Computed values

Ag2HgSiSeS3 (Cm) by G0W0 from r2SCAN => electrons' onset of fast impact ionisation by G0W0 6.93 eV, theoretical band gap by G0W0, as the ionisation rates use it 1.45 eV, holes' onset of fast impact ionisation by G0W0 4.9 eV, lifetime of electrons 15 eV above the conduction bottom by G0W0 0.71 fs